Simulation summary

Hf2Ga3 (Fdd2)
functional: r2SCAN
unit-cell volume (Z = 8): 694.8 Å³

Cu5Sn (F-43m, cubic)
functional: MACE-MPA-0 (machine-learned potential)
conventional cell volume (Z = 4): 336.6 Å³

lithium niobate-type MgTiO3
functional: r2SCAN
cell volume V (hexagonal axes, 30 atoms): 305.3 Å³

CsNa5Bi2 (P3m1)
functional: PBEsol
volume of the conventional unit cell: 291.0 Å³
number of formula units Z: 1

Mg3Ni2Ga2 (Pbcm, orthorhombic)
functional: r2SCAN
volume of the conventional unit cell: 455.3 Å³
number of atoms in the cell: 28
volume per atom: 16.26 Å³

NiAl2S4 (C2/m)
functional: r2SCAN
cell volume (14 atoms): 232.7 Å³

ScInGa2S6 (Imm2, orthorhombic)
functional: r2SCAN
unit cell volume: 861.1 Å³
number of atoms in the cell: 40
volume per atom: 21.53 Å³

Fe5Ge (P-3m1)
functional: r2SCAN
volume of the conventional unit cell: 71.82 Å³
number of atoms in the cell: 6

TbFeO3 (Pnma)
functional: RPBE
unit cell volume (20 atoms): 237.4 Å³

strontianite (SrCO3) (Pnma, orthorhombic)
functional: PET-OMat (a learned potential that was trained on PBE), at its own relaxed structure and not DFT's
unit cell volume (20 atoms): 270.2 Å³

YGaAl2O6 (R32, rhombohedral)
functional: PBE
volume of the unit cell (hexagonal axes, 30 atoms): 299.8 Å³

cubic PbTiO3
functional: BLYP
conventional cell volume: 64.58 Å³
number of atoms in the cell: 5

A15 V3Ge
functional: LDA
conventional cell volume: 102.1 Å³
number of formula units Z: 2

TaAu2 (P21/m)
functional: PBEsol
unit cell volume: 101.9 Å³
number of atoms in the cell: 6

T′-La2CuO4 (I4/mmm, tetragonal)
functional: SevenNet-l3i5 (machine-learned potential)
cell volume V: 204.2 Å³
number of atoms in the cell: 14
volume per atom: 14.58 Å³

DyRh4B4 (P42/nmc, tetragonal)
functional: r2SCAN
volume of the unit cell: 208.4 Å³
number of formula units Z: 2
volume per atom: 11.58 Å³

K4Ge(P2S6)2 (C2/c)
functional: PBE+D3
unit cell volume (Z = 4): 2097 Å³

Zr2InC MAX phase (P63/mmc)
functional: LDA
unit-cell volume (Z = 2): 139.0 Å³
volume per atom: 17.38 Å³

Na2Li7As3 (I4/mmm, tetragonal)
functional: r2SCAN
volume of the unit cell (Z = 2): 375.8 Å³

La2BC3 (Amm2, orthorhombic)
functional: SevenNet-0 (machine-learned potential)
cell volume: 210.0 Å³
number of formula units Z: 2
volume per atom: 17.50 Å³

RuPt6Ni (P4/mmm, tetragonal)
functional: LDA
unit cell volume (Z = 1): 112.0 Å³
volume per atom: 14.00 Å³

Sc4Ir7Ge6 (Im-3m, cubic)
functional: r2SCAN
unit cell volume: 540.6 Å³
number of atoms in the cell: 34

TaSi (Cmmm, orthorhombic)
functional: PBEsol
cell volume V (4 atoms): 61.40 Å³

Co4BiB3O10 (Cm, monoclinic)
functional: PBE+U
cell volume V (Z = 2): 402.1 Å³

Ti4Pt4In2BiSb (I-4, tetragonal)
functional: HSE06
cell volume (24 atoms): 477.8 Å³

Li4RuH5 (I4/m, tetragonal)
functional: r2SCAN
cell volume: 158.6 Å³
number of atoms in the cell: 20

Pb3Te2Se (P-3m1, trigonal)
functional: r2SCAN+rVV10
unit cell volume (Z = 1): 194.0 Å³

KCaInTe3 (Cmcm, orthorhombic)
functional: r2SCAN+rVV10
volume of the unit cell (Z = 4): 851.5 Å³

Pb6TeS2Se3 (Cm, monoclinic)
functional: PBE
unit cell volume: 744.4 Å³
number of formula units Z: 2

TiGeO4 (Cmmm, orthorhombic)
functional: rigid-ion Morse (force field)
conventional cell volume: 119.1 Å³
number of formula units Z: 2

Ag5Sn (Cmmm, orthorhombic)
functional: vdW-DF2
remark: doubtful: it relaxed to a cell whose proportions differ from the given one's by over 8%
unit-cell volume (Z = 2): 258.6 Å³

Y3SiN (Pm-3m, cubic)
functional: SevenNet-l3i5 (machine-learned potential)
cell volume V (5 atoms): 105.7 Å³
volume per atom: 21.15 Å³